Within optPBE-vdW, ScNi2Si2 (I4/mmm, tetragonal) is found to have a min. optical phonon freq. at Γ (imag. as negative) of 157.9 1/cm.
Within DFT-r2SCAN, Sc3GaO (Cmcm, orthorhombic) is found to have an elastic constant C44 of 85.0 GPa, an elastic constant C55 of 80.4 GPa and an elastic constant C66 of 85.5 GPa.
Within HSEsol, the (001) surface of MgScNi (Cmcm, orthorhombic) (3.8 Å thin film) (remark: doubtful: it includes the strain energy of another functional's geometry) is found to have a surface formation energy of 1.38 J/m².
Within HSE06 with spin–orbit coupling, PbSe (P6_3mc, hexagonal) is found to have a hole effective mass along the heaviest direction of 0.077 m_e, a m_h* (DOS) of 0.18 m_e and a VB effective density of states at room temperature of 1.9e+18 per cm³. In experiments on PbSe (Fm-3m), the hole mass is 0.34 m_e (300 K).
Within DFT-r2SCAN, Sc2Ir5B2P (P4/mbm) is found to have an average atomic basin volume of scandium from Bader analysis of 9.2 Å^3, an average atomic basin volume of iridium from Bader analysis of 17.3 Å^3, an average atomic basin volume of boron from Bader analysis of 6.8 Å^3 and an average atomic basin volume of phosphorus from Bader analysis of 13.1 Å^3.
Within DFT-r2SCAN, La10Sn3Te3 (P-62m, hexagonal) is found to have a volume of 33.4 Å3/atom.
Within DFT-r2SCAN, C15 PrFe2 is found to have a crystallographic density D_x of 7.82 g/cc.
Holes in TlSn2Br5 (I4/mcm, tetragonal) was studied in HSE06 with spin–orbit coupling, where its max. power factor/τ (T = 300 K) equals 17 ×10¹⁰ W/(m K² s), its max. power factor/τ (T = 600 K) equals 26 ×10¹⁰ W/(m K² s) and its max. power factor/τ (T = 900 K) equals 31 ×10¹⁰ W/(m K² s).